Calculated properties

orthorhombic SrNbO3 by r2SCAN -> electron–phonon coupling constant λ 0.23, relative contribution of the three lowest phonon branches to λ 7 %, superconducting critical temperature Tc 0.00 K, superconducting critical temperature Tc (anisotropic calculation) 0.00 K, Sommerfeld constant γ including the electron-phonon factor (1 + λ) 3.7 mJ/(K² mol of formula units), Fermi-level density of states g(EF) summed over spin 0.25 per eV per atom